First-principles data

We ran GGA-PBEsol on Ge₃Si in I4̄2d, no. 122 and found that its volume of the conventional unit cell is 351.8 Å³, its number of atoms in the cell is 16 and its volume per atom is 21.99 Å³.
We ran r²SCAN+rVV10 on Br₂Co₅S₄ in Pm, no. 6 and found that its volume of the conventional unit cell is 218.7 Å³ and its number of atoms in the cell is 11.
When COS in R3m, no. 160 is calculated with HSE06+D3, the volume of the conventional unit cell (hexagonal axes, Z = 3) is 205.7 Å³.
When corundum-type Mg₄Nb₂O₉ is calculated with revPBE+D3, the volume of the conventional unit cell is 323.4 Å³ and the number of atoms in the cell is 30.